We ran GGA-PBEsol on MoRu2Cu in I4/mmm and found that its unit cell volume (Z = 2) is 107.4 Å³ and its volume per atom is 13.43 Å³. We ran r2SCAN+rVV10 on BaBi2Se4 in R-3m, No. 166 and found that its unit cell volume (hexagonal axes, 21 atoms) is 648.9 Å³. We ran r²SCAN on PbU2O7 in R-3m and found that its unit cell volume (hexagonal axes) is 406.8 Å³ and its number of atoms in the cell is 30. When B1 RaS is calculated with optB88-vdW, the unit cell volume is 285.9 Å³ and the number of atoms in the cell is 8. We ran r²SCAN on Mo2Pd in C2/m, No. 12 and found that its unit cell volume (Z = 14) is 648.5 Å³. We ran SCAN+rVV10 on InBNP in R3m, No. 160 and found that its unit cell volume (hexagonal axes, 12 atoms) is 165.1 Å³ and its volume per atom is 13.76 Å³. When GeSi8C in R3m, No. 160 is calculated with GGA-PBEsol, the unit cell volume (hexagonal axes, 30 atoms) is 548.4 Å³. We ran rVV10 on PtZrSe3Te in P3m1, No. 156 and found that its unit cell volume (6 atoms) is 151.1 Å³ and its volume per atom is 25.18 Å³. We ran DFT-LDA on Cd2SSe in Pmn21, No. 31 and found that its unit cell volume is 207.2 Å³ and its number of formula units Z is 2. We ran CHGNet 0.3.0 (machine-learned potential) on Sc2NiGaO6 in R3, No. 146 and found that its unit cell volume (hexagonal axes, 30 atoms) is 326.6 Å³ and its volume per atom is 10.89 Å³. We ran HSE on LuScO3 in R3c, No. 161 and found that its unit cell volume (hexagonal axes, Z = 6) is 376.6 Å³ and its volume per atom is 12.55 Å³. When AsTeS in C2/m is calculated with PET-OMAD-S (machine-learned potential) (remark: doubtful: it relaxed to a cell whose proportions differ from the given one's by over 8%), the unit cell volume is 299.3 Å³ and the number of formula units Z is 4. We ran HSE on Tl3AsO4 in Pmn21, No. 31 and found that its unit cell volume (Z = 2) is 361.0 Å³. When Ca5MgSe6 in P-62m is calculated with HSE, the unit cell volume is 369.8 Å³ and the number of formula units Z is 1. When BeHgS2 in P3m1, No. 156 is calculated with GGA-PBEsol, the unit cell volume (4 atoms) is 76.80 Å³ and the volume per atom is 19.20 Å³. We ran GGA-PBEsol on PdZn2Al in P63/mmc, No. 194 and found that its unit cell volume (8 atoms) is 121.0 Å³.